r²SCAN+rVV10 run on amorphous Li2O-doped SiO2 (2.6 mol% Li2O) (remark: a learned potential made the glass) finished: k_min(300 K) in the Cahill-Pohl model = 1.0 W/m·K, glass-limit thermal conductivity from Cahill's formula for T ≫ Θ_D = 1.2 W/m·K, compressional wave velocity = 5.74 km s⁻¹, S-wave velocity = 3.55 km s⁻¹
r²SCAN+rVV10 run on amorphous Mg0.5Si0.5O0.75N0.5 (remark: a learned potential made the glass) finished: k_min(300 K) in the Cahill-Pohl model = 1.4 W/m·K, glass-limit thermal conductivity from Cahill's formula for T ≫ Θ_D = 1.8 W/m·K, compressional wave velocity = 7.76 km s⁻¹, S-wave velocity = 4.33 km s⁻¹
r²SCAN+rVV10 run on amorphous ZnO-Ga2O3-SnO2 (32.9 mol% SnO2 and 17.6 mol% Ga2O3, balance ZnO) (remark: a learned potential made the glass) finished: k_min(300 K) in the Cahill-Pohl model = 0.98 W/m·K, glass-limit thermal conductivity from Cahill's formula for T ≫ Θ_D = 1.1 W/m·K, compressional wave velocity = 5.21 km s⁻¹, S-wave velocity = 2.69 km s⁻¹
r²SCAN+rVV10 run on amorphous Si0.69Al0.31O0.92N0.61 (remark: a learned potential made the glass) finished: k_min(300 K) in the Cahill-Pohl model = 1.4 W/m·K, glass-limit thermal conductivity from Cahill's formula for T ≫ Θ_D = 1.9 W/m·K, compressional wave velocity = 8.00 km s⁻¹, S-wave velocity = 4.74 km s⁻¹
r²SCAN+rVV10 run on an amorphous solid of 20.0% As, 80.0% Se by atoms (remark: a learned potential made the glass; its conductivities tend to be high) finished: k_min(300 K) in the Cahill-Pohl model = 0.23 W/m·K, glass-limit thermal conductivity from Cahill's formula for T ≫ Θ_D = 0.23 W/m·K, compressional wave velocity = 1.99 km s⁻¹, S-wave velocity = 1.04 km s⁻¹
r²SCAN+rVV10 run on amorphous Si0.6C0.4 (density 2.468 g/cm³) (remark: a learned potential made the glass) finished: k_min(300 K) in the Cahill-Pohl model = 1.4 W/m·K, glass-limit thermal conductivity from Cahill's formula for T ≫ Θ_D = 1.9 W/m·K, compressional wave velocity = 8.72 km s⁻¹, S-wave velocity = 5.56 km s⁻¹
r²SCAN+rVV10 run on amorphous GeO2-TiO2 (39 mol% TiO2, balance GeO2) (remark: a learned potential made the glass) finished: k_min(300 K) in the Cahill-Pohl model = 0.84 W/m·K, glass-limit thermal conductivity from Cahill's formula for T ≫ Θ_D = 0.91 W/m·K, compressional wave velocity = 4.48 km s⁻¹, S-wave velocity = 2.54 km s⁻¹
r²SCAN+rVV10 run on amorphous Al2O3-doped TiO2 (9.9 mol% Al2O3) (remark: a learned potential made the glass) finished: k_min(300 K) in the Cahill-Pohl model = 1.3 W/m·K, glass-limit thermal conductivity from Cahill's formula for T ≫ Θ_D = 1.6 W/m·K, compressional wave velocity = 6.94 km s⁻¹, S-wave velocity = 3.63 km s⁻¹
r²SCAN+rVV10 run on amorphous Y2O3-Al2O3-HfO2 (36.1 mol% HfO2 and 25.4 mol% Al2O3, balance Y2O3) (remark: a learned potential made the glass) finished: k_min(300 K) in the Cahill-Pohl model = 1.0 W/m·K, glass-limit thermal conductivity from Cahill's formula for T ≫ Θ_D = 1.2 W/m·K, compressional wave velocity = 5.56 km s⁻¹, S-wave velocity = 2.91 km s⁻¹
r²SCAN+rVV10 run on amorphous ZnO-GeO2-WO3-Al2O3 (28.7 mol% GeO2, 17.4 mol% WO3 and 2.6 mol% Al2O3, balance ZnO) (remark: a learned potential made the glass) finished: k_min(300 K) in the Cahill-Pohl model = 0.80 W/m·K, glass-limit thermal conductivity from Cahill's formula for T ≫ Θ_D = 0.86 W/m·K, compressional wave velocity = 4.13 km s⁻¹, S-wave velocity = 2.24 km s⁻¹